Computed values

Formula; Space group; System; Functional; Result; expt.
rock-salt potassium iodide; -; -; PW91+SOC; calculated smallest valence-to-conduction band gap at the same k-point 3.727 eV; band gap 6.0 eV (rocksalt)
ZrNi2Ga; Fm-3m; on the lattice of TiNi2Ga; PBEsol; "average distance from each atom to its closest neighbor 2.515 angstrom; Zr-site bond length averaged over the 8 nearest neighbours 2.515 angstrom"; -